C12H11N5O6S (P-1); r²SCAN+rVV10; distance to the next valence band: 0.10 eV
FrRb2SiF7 (P4/mbm); r²SCAN; distance to the next valence band: 0.00 eV
Fr2PBr5 (I4mm); r²SCAN+rVV10; distance to the next valence band: 0.83 eV
C9H10Cl2N2 (P-1); r²SCAN+rVV10; distance to the next valence band: 0.23 eV
RbYCuCl5 (C2/c); r²SCAN+rVV10; distance to the next valence band: 0.00 eV
Ruddlesden-Popper caesium tetrachlorocadmate; r²SCAN+rVV10; distance to the next valence band: 0.01 eV
Tl2Dy2ZrSe6 (C2/m); r²SCAN+rVV10; distance to the next valence band: 0.54 eV
CsRb3K4Br8 (R-3m); r²SCAN+rVV10; distance to the next valence band: 0.00 eV